r2SCAN run on monoclinic CaGa₂As₂ (space group P2/m) finished: energy offset between the first and second valence bands = 0.27 eV
r2SCAN run on orthorhombic Hf₄BC₂ (space group Cmcm) finished: interband contribution to ε_2 at 3 eV = 10, interband contribution to ε_2 at 5 eV = 9.1
r2SCAN+U run on Mg30ZnTiO32 (space group P4/mmm) finished: mean atomic volume = 9.4 Å³ per atom
r2SCAN run on tetragonal Nb₂Pd₉In (space group P4/mmm) finished: magnetization = 0.030 T, P(E_F) = 27 %
r2SCAN+rVV10 run on tetragonal LuPO₄(100) on rhombohedral NaLuS₂(0001) finished: interfacial work of separation = 0.321 J/m^2, shortest film–substrate distance = 2.34 angstrom, interface dipole = 0.490 eV
HSE06 run on rhombohedral AuMnS₂ (space group R3̄m) (remark: doubtful: it relaxed to a cell whose proportions differ from the given one's by over 8%) finished: theoretical energy band gap = 0.00 eV
r2SCAN+rVV10 run on Au2Tl2I3Br5 (space group P1), -1.5% biaxial strain in the (001) plane finished: lowest zone-centre optic mode frequency (negative when imaginary) = 23.47 cm^-1
r2SCAN+rVV10 run on rhombohedral BaSn₃As₃ (space group R3̄) finished: CIELAB lightness L* = 68, CIELAB red-green coordinate a* = -5, CIELAB b* = -5, C* = 7
PBEsol run on orthorhombic W₂C (ditungsten carbide) (space group Pbcn) finished: formation energy = -0.09 eV per atom; vs measured: W2C (P-3m1): formation enthalpy -26.4 kJ/mol (298 K)
r2SCAN run on rhombohedral HgCdTe₂ (space group R3m), (101̄4)-oriented surface finished: surface energy per unit area = 0.24 J/m^2
r2SCAN with HSE06 band edges run on hexagonal CaZnOS (calcium zinc oxysulfide) (space group P6₃mc), vacancy on the calcium sublattice finished: number of unpaired electrons in the +4 charge state = 0.00, number of unpaired electrons in the -1 charge state = 1, number of unpaired electrons in the -2 charge state = 0.00
DD-RSH-CAM run on Mg4Nb2O9 (space group P-3c1), Nb on Mg's site, site 4d at 1/3 2/3 0.31 finished: (+2/+3) charge transition level above the VBM = 4.11 eV, (+2/+3) charge transition level below the CBM = 2.72 eV, (+1/+2) charge transition level above the VBM = 4.62 eV, (+1/+2) charge transition level below the CBM = 2.21 eV, (0/+1) charge transition level above the VBM = 5.23 eV, (0/+1) charge transition level below the CBM = 1.60 eV
r2SCAN run on monoclinic K₃CuCd₂F₉ (space group C2/m) finished: distance to the convex hull = 26 meV/atom, cohesive energy (E_coh) = 3.67 eV per atom, mass density = 4.16 g/cm³
r2SCAN+rVV10 run on triclinic C₁₇H₁₉MnO₂ (space group P1̄) finished: net spin moment = 0.00 μB per atom
r2SCAN run on La3Au2In3 (space group P-62m) finished: closest La–Au contact distance = 3.14 angstrom, nearest-neighbour spacing d(In–In) = 3.16 angstrom
r2SCAN's bands with HSE06's correction to the gap (with spin-orbit coupling) run on TlScSe2 (space group R-3m), temperature: 900, carriers: electrons, doping: 19 finished: theoretical E_g^SOC = 0.95 eV
r2SCAN run on orthorhombic V₁₂GaAs₃ (space group Pmmm) finished: number of electrons in occupied 3d states per V atom = 4.1, occupied V 3d band center relative to the Fermi level = -1.48 eV, number of electrons in occupied 4s states per Ga atom = 1.2, occupied Ga 4s band center relative to the Fermi level = -7.30 eV, number of electrons in occupied 4p states per Ga atom = 2.8, occupied Ga 4p band center relative to the Fermi level = -2.66 eV
TPSS run on trigonal Li₂SrSe₂ (space group P3̄m1) finished: theoretical minimum direct energy gap = 3.317 eV
r2SCAN+rVV10 run on CH2O2F2·HF (space group P-1) finished: shear elastic modulus = 3 GPa, modulus of elasticity = 8 GPa
r2SCAN run on amorphous Si93B7 oxynitride with 23% N (remark: a learned potential made the glass) finished: static k value = 4.657
r2SCAN run on trigonal ScLaAl₂Si₂ (space group P3̄m1) finished: phonon resistivity ρ_ph perpendicular to c at T = 300 K = 24.17 micro-ohm cm, c-axis electron-phonon resistivity at 300 K = 43.11 micro-ohm cm, electron-phonon coupling constant λ = 0.225, electron mean free path (EMFP) at 300 K = 10.62 nm
r2SCAN run on PdAs₂ on ZnO(0001̄) finished: specific interface energy γ_i = 1.40 J/m^2
r2SCAN run on Lu5Ru2O12 (space group C2/m) finished: elastic constant C46 = 9.8 GPa
r2SCAN run on triclinic Hf₂ON₂ (space group P1) finished: pressure coefficient of the band gap dE_g/dP = -6.1 meV/GPa, theoretical band-gap deformation potential dE_g/d ln V = 1.38 eV, theoretical dE_g^dir/d ln V = 0.80 eV, inverse volume compressibility = 226 GPa
r2SCAN+U run on monoclinic Ba₃CuSb₂O₉ (space group C2/m) finished: distance to the convex hull = 7 meV/atom, mass density = 6.98 g/cm³, formation enthalpy with spin-orbit coupling = -2.255 eV per atom
r2SCAN+rVV10 run on monoclinic MnTaS₄ (space group P2/m) finished: DOS at the Fermi level = 0.29 per eV per atom
r2SCAN+U run on monoclinic SrMoF₇ (space group P2₁) finished: hole effective density of states (Nv) at 300 K = 2e+21 cm^-3, ΔE to next VB (same spin) = 0.00 eV, energy separation between the spin-up and spin-down valence-band maxima = 2.16 eV
r2SCAN+rVV10 shifted to the HSE06 gap run on rhombohedral TlInBrCl (space group R3m) finished: long-wavelength index of refraction = 2.29, optical dielectric constant = 5.25, index of refraction n for 589 nm light = 2.50, Δn(λ → ∞) = 0.133, refractive-index anisotropy at 589 nm = 0.197, absorption threshold for vertical transitions at α = 1 μm⁻¹ = 2.44 eV
r2SCAN+U run on hexagonal PbNiO₃ (lead nickelate) (space group P6₃/mmc) finished: mean atomic volume = 12.2 Å³ per atom
r2SCAN shifted to the HSE06 gap run on rhombohedral LiAcMn₂H₈ (space group R3̄) finished: theoretical absorption onset relative to the band gap = 0.02 eV, absorption threshold for vertical transitions at α = 10 μm⁻¹ = 2.83 eV, α_dir(589 nm) = 0.00 per μm, limiting efficiency of a 0.5-micrometre-thick solar cell based on the direct absorption spectrum = 15.3 %
HSE06 run on alpha-gallium nitride, indium incorporated on the gallium sublattice neighboring a vacancy on the nitrogen sublattice finished: total magnetisation (charge state +3) = 0 μB, total magnetisation (charge state +2) = 1 μB, total magnetisation (charge state +1) = 0 μB, total magnetisation (charge state 0) = 1 μB
GW (G₀W₀@PBE) run on monoclinic ScO₂ (scandium dioxide) (space group C2/m) finished: theoretical minimum direct energy gap = 5.672 eV